At the DFT (r2SCAN) level, KAgO (#139) shows a bulk modulus of 34 GPa.
At the r²SCAN+rVV10 level, Mg3Te2Se (#9) shows a bulk modulus of 42 GPa.
At the N12 level, CdSnPAs (#24) shows a bulk modulus of 59 GPa.
According to DFT (r2SCAN), RhSi2O(PO4)3 (P321) has a bulk modulus of 47 GPa.
According to DFT (PBEsol), IrPt4Al5 (#123) has a bulk modulus of 210 GPa.
At the DFT (r2SCAN) level, YZrRe2Os2 (#12) shows a bulk modulus of 241 GPa.
According to r²SCAN+U, V4O5(PO4)2 (#1) has a bulk modulus of 116 GPa.
According to DFT (r2SCAN), HoTcAl (#74) has a bulk modulus of 129 GPa.
At the DFT (r2SCAN) level, Ho3Ru2Ge3 (Cmcm) shows a bulk modulus of 113 GPa.
According to DFT (r2SCAN), Pr2C2Te (#15) has a bulk modulus of 68 GPa.
At the r²SCAN+rVV10 level, ZnInAlTe4 (I-4) shows a bulk modulus of 34 GPa.
According to DFT (r2SCAN), Ba2Ag4Zn3Al (#115) has a bulk modulus of 52 GPa.
At the DFT (r2SCAN) level, LiBaIr (P-6m2) shows a bulk modulus of 44 GPa.
According to DFT (PBEsol), WRh (#123) has a bulk modulus of 322 GPa.
According to DFT (r2SCAN), TiSn7O16 (Immm) has a bulk modulus of 210 GPa.
According to DFT (r2SCAN), Zr5NbRh4 (P4/mmm) has a bulk modulus of 162 GPa.
At the MACE-MPA-0 (machine-learned potential) level, AgBPbO4 (#82) shows a bulk modulus of 70 GPa.
At the DFT (r2SCAN) level, TaV2C2 (R-3m) shows a bulk modulus of 252 GPa.
At the DFT (r2SCAN) level, CuScS2 (#10) shows a bulk modulus of 80 GPa.
At the r²SCAN+rVV10 level, beta-Co shows a bulk modulus of 219 GPa. Experiment gives it a bulk modulus of 187 GPa (fcc).
According to DFT (PBEsol), ordered BeS0.5Te0.5 (#122) has a bulk modulus of 76 GPa.
According to DFT (r2SCAN), tetragonal Mg2CoH5 has a bulk modulus of 76 GPa.
According to DFT (r2SCAN), SrCuAl3 (#107) has a bulk modulus of 68 GPa.
At the DFT (r2SCAN) level, ScHgB (#166) shows a bulk modulus of 100 GPa.
According to DFT (r2SCAN), Ce2Ni3Si5 (#72) has a bulk modulus of 128 GPa.
At the DFT (r2SCAN) level, Ca2InN (#63) shows a bulk modulus of 48 GPa.
According to DFT (r2SCAN), Sc3Se2S2 (C2/m) has a bulk modulus of 67 GPa.
According to DFT (r2SCAN), Ni7Si3 (C2/m) has a bulk modulus of 217 GPa.
At the hybrid DFT (HSE06) level, Ba2AgO3 (#71) shows a bulk modulus of 84 GPa.
At the DFT (PBEsol) level, Y2GaSn (P21/m) shows a bulk modulus of 74 GPa.
At the DFT (r2SCAN) level, monoclinic Na3AlF6 shows a bulk modulus of 58 GPa.
According to DFT (r2SCAN), ZnSi7P2 (#119) has a bulk modulus of 95 GPa.